First-principles data

## rock-salt SnSe [Fm-3m]
PBEsol results
unit cell volume: 210.0 Å³
number of formula units Z: 4
volume per atom: 26.25 Å³